First-principles data

Within the study of adsorption in HSE06 (starting from r²SCAN's structures), the (010) surface plane of MgZrMo3O12 (magnesium zirconium molybdenum oxide) (Pna2_1) is found to have an adsorption energy E_ads of OH calculated with the HSE06 hybrid functional of 1.35 eV.